Compound & Symmetry & Functional & Result \\
\hline
LaRuP & P4/nmm & GAM & cell volume V (6 atoms) 132.3 Å³; volume per atom 22.05 Å³ \\
Ti2Nb4Ni5Ru & I4mm, tetragonal & DFT (PBEsol) & volume of the conventional unit cell (24 atoms) 331.0 Å³ \\
ScPt2Al & P63/mmc, hexagonal & TM & cell volume V (8 atoms) 134.3 Å³ \\
Zr3S & P42/n, tetragonal & r2SCAN meta-GGA & unit cell volume (32 atoms) 617.6 Å³ \\